r²SCAN run on melt-quenched amorphous W79Ta21 (at.%) (remark: a learned potential made the glass; some cells are partly ordered; not converged) finished: S(300 K) = 0.5 uV/K
r²SCAN run on melt-quenched amorphous W79B21 (at.%) (remark: a learned potential made the glass; not converged) finished: S(300 K) = -2.4 uV/K